First-principles data

[r2SCAN+D3(BJ)] C2H6Hg2O6S2 [C2/c] (remark: doubtful): shortest distance from Hg to its first shell of neighbours = 2.227 Å, longest distance from Hg to its first shell of neighbours = 2.227 Å